{"compound": "Mn5Fe3Si16", "space_group": "Cm", "method": "r2SCAN", "ΔEf [eV per atom]": -0.2}